First-principles data

MnRh2Ir (I-4m2); r²SCAN; magnitude of the Mn spin magnetic moment with spin-orbit coupling: 3.69 μ_B
orthorhombic Co₄NiPt₃ (Immm); r²SCAN; magnitude of the Co spin magnetic moment with spin-orbit coupling: 2.08 μ_B; magnitude of the Ni spin magnetic moment with spin-orbit coupling: 0.88 μ_B; magnitude of the Pt spin magnetic moment with spin-orbit coupling: 0.34 μ_B; total spin magnetization with SOC: 9.59 μB per formula unit
cubic Rb₂UPuO₆ (Fm3̄m); r2SCAN+U; magnitude of the Pu spin magnetic moment with spin-orbit coupling: 3.38 μ_B; total spin magnetization with SOC: 3.83 μB per formula unit
cubic Ba₂MnSnO₆ (Fm3̄m); r2SCAN+U; magnitude of the Mn spin magnetic moment with spin-orbit coupling: 2.66 μ_B
trigonal Ra₃CaU₂O₉ (P3̄m1); r2SCAN+U; magnitude of the U spin magnetic moment with spin-orbit coupling: 0.83 μ_B
tetragonal PdCrTaO₆ (P4₂nm); r2SCAN+U; magnitude of the Cr spin magnetic moment with spin-orbit coupling: 2.35 μ_B
rhombohedral Ba₂SrSbO₆ (R3̄); r²SCAN; magnitude of the O spin magnetic moment with spin-orbit coupling: 0.16 μ_B; total spin magnetization with SOC: 1.00 μB per formula unit
tetragonal Y₂Ni₂Pt₅Ga (P4/mbm); r²SCAN; magnitude of the Ni spin magnetic moment with spin-orbit coupling: 0.24 μ_B; total spin magnetization with SOC: 0.57 μB per formula unit